Computed values

Crystal, Space group, Theory, Result
C15 LaRu2, Fd-3m, SCAN, unit cell volume 447.8 Å³; number of formula units Z 8
La3AsS6, Cmc21, r2SCAN+rVV10, unit cell volume (40 atoms) 1082 Å³
CuCoO2 delafossite, -, SevenNet-l3i5 (machine-learned potential), volume of the conventional unit cell (hexagonal axes) 134.0 Å³; number of formula units Z 3
CaYCo2Al, Imm2, MACE-MPA-0 (machine-learned potential), unit cell volume 189.1 Å³; number of formula units Z 2